DFT results

Zn3Al5 (R-3m); DFT-PBEsol; cell volume (hexagonal axes, Z = 3): 372.6 Å³
Ga2STe2 (C2/m); r²SCAN+D3(BJ); unit cell volume: 604.1 Å³; number of formula units Z: 4; volume per atom: 30.21 Å³
alpha-Mn2O3 (Pbca); B3LYP; volume of the conventional unit cell (Z = 16): 855.2 Å³
Ca2RuO5 (P21/c); DFT-r2SCAN; conventional cell volume: 458.9 Å³; number of formula units Z: 4
Fe3Si (I-42m); DFT-r2SCAN; volume of the unit cell: 376.0 Å³; number of atoms in the cell: 32
SrNiAuZn (R3m); DFT-r2SCAN; unit-cell volume (hexagonal axes): 257.8 Å³; number of atoms in the cell: 12
Cd2SSe (R3m); DFT (LDA); unit cell volume (hexagonal axes): 249.8 Å³; number of formula units Z: 3; volume per atom: 20.82 Å³
K3TlIn2I6 (C2/m); r²SCAN+rVV10; unit-cell volume (24 atoms): 1020 Å³